Formula & Symmetry & System & Functional & Remark & Substitutional energy [eV] \\
\hline
B2 Fe4 Mn1 P1 & Fmmm, No. 69 & chromium substituting for manganese (Cr$_{Mn}$), 1 of 4 replaced & HSE & doubtful: it includes the strain energy of another functional's geometry & 0.6 \\
Cu1 Pd2 V1 & Fmmm, No. 69 & manganese substituting for vanadium (Mn$_{V}$), 1 of 8 replaced & SevenNet-0 (machine-learned potential) & - & 0.0 \\